Simulation summary

1. telluronevskite (Bi₃TeSe₂) in P-3m1, #164: r2SCAN+rVV10 percentage of solar radiation absorbed by an opaque slab 47 %, VLT (10 nm film) 11 %, hyperbolic window width 0.00 eV, average interband ε₂ between 800 and 2500 nm 12
2. CuGe₂P₃ in Imm2, #44: r2SCAN percentage of solar radiation absorbed by an opaque slab 60 %, VLT (10 nm film) 29 %, hyperbolic window width 0.00 eV, average interband ε₂ between 800 and 2500 nm 2.8
3. Ag₆Te₂Se in C2/m, #12: r2SCAN percentage of solar radiation absorbed by an opaque slab 64 %, VLT (10 nm film) 44 %, hyperbolic window width 0.00 eV, average interband ε₂ between 800 and 2500 nm 7.0